First-principles data

ZnCdSi2O6 (R3)
functional: r²SCAN
unit cell volume (hexagonal axes): 294.2 Å³
number of formula units Z: 3
volume per atom: 9.807 Å³

Ni2PdCo3 (P3m1)
functional: MACE-MPA-0 (machine-learned potential)
unit cell volume: 70.96 Å³
number of atoms in the cell: 6
volume per atom: 11.83 Å³

RbAuCl4 (C2/c)
functional: PBEsol
unit-cell volume: 697.2 Å³
number of formula units Z: 4
volume per atom: 29.05 Å³

BaSi2-type BaGe2
functional: r²SCAN
cell volume V (Z = 8): 735.4 Å³
volume per atom: 30.64 Å³

SnF4 (I4/mmm)
functional: r2SCAN+rVV10
conventional cell volume (Z = 2): 126.6 Å³

Cu2Te (P43212)
functional: PET-OMat-S (machine-learned potential)
unit cell volume: 233.3 Å³
number of atoms in the cell: 12

Mo3S2Se2Te2 (P3m1)
functional: r2SCAN+rVV10
cell volume: 191.3 Å³
number of formula units Z: 1

Cu2CdGeSe2S2 (P1)
functional: PBEsol+D3
volume of the conventional unit cell: 163.9 Å³
number of formula units Z: 1

ZnK2O2 (Ibam)
functional: PBE
cell volume V (Z = 4): 350.8 Å³
volume per atom: 17.54 Å³

rock-salt SrS (Fm-3m)
functional: PET-MAD-S 1.6 (machine-learned potential)
volume of the conventional unit cell (8 atoms): 221.2 Å³

SrCuPt2O6 (Cmmm)
functional: r2SCAN+U
unit cell volume: 241.6 Å³
number of atoms in the cell: 20

CsBiOBr2 (P4/mmm)
functional: rev-vdW-DF2
volume of the conventional unit cell (Z = 1): 157.3 Å³

CrV3Zr2 (R-3m)
functional: r²SCAN
unit cell volume (hexagonal axes, Z = 3): 289.8 Å³

CuAgSb2 (P-3m1)
functional: PET-OMat-S (machine-learned potential)
unit cell volume (4 atoms): 88.65 Å³
volume per atom: 22.16 Å³

MgCaCs2P2 (P-4m2)
functional: PET-MAD-S 1.6 (machine-learned potential)
volume of the unit cell (Z = 1): 191.1 Å³

Ga2Mg3N4 (P-3m1)
functional: r²SCAN
unit cell volume: 103.2 Å³
number of atoms in the cell: 9

CuRu4Sr2Sb3 (P-4m2)
functional: r²SCAN
conventional cell volume (10 atoms): 210.0 Å³

W3VSi2C6 (P3m1)
functional: MACE-MPA-0 (machine-learned potential)
volume of the unit cell: 140.5 Å³
number of atoms in the cell: 12

HgCd4O5 (C2/m)
functional: SevenNet-0 (machine-learned potential)
volume of the unit cell (20 atoms): 278.9 Å³

SnZrHf2O8 (P1)
functional: PBE
conventional cell volume: 143.9 Å³
number of formula units Z: 1

Sc6Si2AsSe3 (C2/m)
functional: r²SCAN
unit-cell volume (24 atoms): 494.6 Å³
volume per atom: 20.61 Å³

Al3Cu2 (P-3m1)
functional: PBEsol
unit cell volume: 73.09 Å³
number of formula units Z: 1

BeAu2Fe (P4mm)
functional: PBE
cell volume: 276.0 Å³
number of atoms in the cell: 20
volume per atom: 13.80 Å³

Sn2V (I4/mcm)
functional: BEEF-vdW
cell volume (Z = 4): 248.3 Å³

scheelite-type VLuO4 (I41/a)
functional: BEEF-vdW
unit cell volume (Z = 4): 284.0 Å³

WCr2MnO8 (Imm2)
functional: r2SCAN+U
volume of the conventional unit cell (24 atoms): 243.1 Å³

Zn3Co (P63/mmc)
functional: r²SCAN
volume of the unit cell (8 atoms): 102.4 Å³

LaSeBr (P-62m)
functional: PBE
conventional cell volume: 248.4 Å³
number of atoms in the cell: 9
volume per atom: 27.60 Å³

HgK2SiSe4 (I-42m)
functional: TPSS
volume of the conventional unit cell (16 atoms): 455.3 Å³
volume per atom: 28.46 Å³

Co2NiPtSi8 (P2/m)
functional: PET-OMat-S (machine-learned potential)
unit cell volume: 164.6 Å³
number of atoms in the cell: 12

BiBaAs2 (C2/m)
functional: r2SCAN+rVV10
volume of the conventional unit cell: 488.2 Å³
number of atoms in the cell: 16

chalcopyrite GaAgSe2 (I-42d)
functional: revPBE+D3
volume of the conventional unit cell: 389.1 Å³
number of atoms in the cell: 16